DFT results

Within r2SCAN, rocksalt tantalum(IV) carbide (No. 225) is found to have a unit-cell volume of 88.86 Å³ and a number of atoms in the cell of 8.